DFT results

## Mg2HfZrN4 (P2/m)
DFT-HSE06 results
unit-cell volume: 90.28 Å³
number of formula units Z: 1

## SnBeS$_{2}$ (P$\bar{4}$m2, #115)
PET-OMat-S (machine-learned potential) results
unit-cell volume (Z = 1): 87.17 Å³

## In$_{4}$Pt$_{16}$CeLa$_{3}$ (P$\bar{4}$3m, #215)
r2SCAN+rVV10 results
unit-cell volume: 447.1 Å³
number of formula units Z: 1

## Sn$_{2}$TiS$_{3}$Se$_{3}$ (R3, #146)
r2SCAN+rVV10 results
unit-cell volume (hexagonal axes, Z = 3): 644.0 Å³